Calculated properties

## Na in R-3m
WC results
cell volume V (hexagonal axes): 109.4 Å³
number of atoms in the cell: 3

## Ge9 Pb1 in Imm2
r2SCAN results
cell volume V (Z = 2): 488.2 Å³
volume per atom: 24.41 Å³

## SiGe3N4O2 in P1
LDA results
cell volume V: 130.4 Å³
number of formula units Z: 1
volume per atom: 13.04 Å³

## Na2BrCl in Cmmm
r2SCAN results
cell volume V: 533.2 Å³
number of formula units Z: 4

## Hf1 Ni1 Zr2 in P4/mmm
HSE06 results
cell volume V: 77.49 Å³
number of formula units Z: 1

## Co3 Cu2 Ni1 in C2/m
EAM (force field) results
cell volume V (Z = 2): 135.6 Å³

## H3 Li1 Pd1 Sr1 in P6_3/mmc
r2SCAN results
cell volume V: 157.7 Å³
number of atoms in the cell: 12

## Hg1 Sn1 Sr1 in P6_3mc
r2SCAN results
cell volume V: 175.6 Å³
number of atoms in the cell: 6
volume per atom: 29.27 Å³

## Ba6 O15 Zn5 in R32
r2SCAN results
cell volume V (hexagonal axes): 1155 Å³
number of atoms in the cell: 78

## YbRh(CO3)2 in P-1
r2SCAN results
cell volume V (Z = 1): 113.9 Å³

## Al1 As3 Ga1 In1 in P3m1
PW91 results
cell volume V (Z = 1): 152.9 Å³
volume per atom: 25.49 Å³

## GaAl2P3 in P3m1
LDA results
cell volume V (6 atoms): 119.5 Å³
volume per atom: 19.91 Å³

## A15 V3Ir
BLYP results
cell volume V: 113.7 Å³
number of formula units Z: 2

## Ag2 Hg1 Se2 in P-3m1
r²SCAN+rVV10 results
cell volume V: 110.3 Å³
number of formula units Z: 1

## wurtzite BP in P63mc
PBEsol results
cell volume V: 46.20 Å³
number of formula units Z: 2
volume per atom: 11.55 Å³

## P2 S3 Se1 Zr4 in Pm
rVV10 results
cell volume V: 217.4 Å³
number of formula units Z: 1

## Pb1 S2 Sn1 in P4/mmm
LDA results
cell volume V: 96.67 Å³
number of formula units Z: 1

## S2 Te1 Y2 in Immm
PBEsol results
cell volume V (Z = 2): 291.5 Å³

## Mo1 Rh1 Ta6 in Cmmm
LDA results
cell volume V: 260.5 Å³
number of formula units Z: 2

## Cd1 S3 Te1 Zn3 in Pmm2
PBE+D3(BJ) results
cell volume V: 184.7 Å³
number of formula units Z: 1

## Nb2GeC MAX phase
r2SCAN results
cell volume V: 114.9 Å³
number of formula units Z: 2
volume per atom: 14.36 Å³

## InGaAs2 in P-4m2
r²SCAN+rVV10 results
cell volume V: 201.8 Å³
number of formula units Z: 2

## Hg3 S1 Te4 Zn2 in Cm
BLYP results
cell volume V (20 atoms): 684.4 Å³

## cubic CsSnCl3 in Pm-3m
AM05 results
cell volume V (Z = 1): 173.0 Å³
volume per atom: 34.59 Å³

## Mg2GeO4 in Fd-3m
SCAN results
remark: doubtful: the pseudopotential, basis or grid may have caused an error
cell volume V (Z = 8): 560.2 Å³

## Rh1 Si1 in P2_1/c
r2SCAN results
cell volume V: 105.5 Å³
number of atoms in the cell: 8
volume per atom: 13.19 Å³

## C4 Si3 Zr1 in P3m1
PBEsol results
cell volume V: 94.28 Å³
number of formula units Z: 1

## Mo2SSe3 in P3m1
PET-OMat-S+D3(BJ) (machine-learned potential) results
cell volume V: 114.8 Å³
number of atoms in the cell: 6

## chalcopyrite CuInS2 in I-42d
WC results
cell volume V: 338.8 Å³
number of formula units Z: 4
volume per atom: 21.17 Å³

## As2 B3 Ga1 N2 in Imm2
rev-vdW-DF2 results
cell volume V (Z = 2): 253.2 Å³

## Mo2 Nb1 Ti1 in Imm2
PBEsol results
cell volume V: 127.1 Å³
number of formula units Z: 2

## K1 Na1 O4 S1 in I-4
r2SCAN results
cell volume V: 222.9 Å³
number of atoms in the cell: 14